Computed values

formula & space group & method & result \\
\hline
Mg4NiRh & I422 & r²SCAN & NN Mg–Ni separation 2.65 Å; NN Mg–Rh separation 2.65 Å \\
Ta8Ir & I4/mmm & r²SCAN & NN Ta–Ir separation 2.81 Å; closest Ta–Ta contact distance 2.83 Å \\
Ag8TeBr6 & R-3 & r2SCAN+rVV10 & NN Ag–Br separation 2.69 Å; NN Ag–Te separation 2.86 Å \\
InCrO4F & C2/m & r²SCAN & NN Cr–O separation 1.63 Å; NN In–F separation 2.10 Å \\
LaNiSi2 & R-3m & r²SCAN & NN Ni–Si separation 2.35 Å; NN La–Si separation 3.09 Å \\
Ti5InBi2 & I4/mcm & r²SCAN & closest In–In contact distance 2.71 Å; closest Ti–Ti contact distance 2.71 Å; NN Ti–Bi separation 2.83 Å \\
Fe(C4H4N8)(SCN)2·2H2O & P-1 & r2SCAN+rVV10 & NN O–H separation 0.98 Å; NN C–H separation 1.08 Å; NN C–N separation 1.17 Å; closest N–N contact distance 1.25 Å; NN C–S separation 1.63 Å; NN Fe–N separation 1.90 Å \\
CsBaCuF6 & C2/m & r²SCAN & NN Cu–F separation 1.77 Å; NN Ba–F separation 2.51 Å; NN Cs–F separation 2.86 Å \\
BaCoNbO5 & C2/c & r2SCAN+U & NN Co–O separation 1.87 Å; NN Nb–O separation 1.96 Å; NN Ba–O separation 2.64 Å \\
SrCuF4 & I4/mcm & r²SCAN & NN Cu–F separation 1.89 Å; NN Sr–F separation 2.49 Å \\
Zr5Sn3Se & P6_3/mcm & r²SCAN & NN Zr–Se separation 2.72 Å; NN Zr–Sn separation 2.94 Å; closest Zr–Zr contact distance 3.03 Å \\
BaSrZn & P4/nmm & r2SCAN+rVV10 & NN Sr–Zn separation 3.35 Å; NN Ba–Zn separation 3.46 Å \\